According to r2SCAN, CdNiTi2O7 [No. 63] has a unit-cell volume (44 atoms) of 434.7 Å³. According to PBEsol, CdPbTe2 [No. 156] has a unit-cell volume of 158.0 Å³ and a number of formula units Z of 1.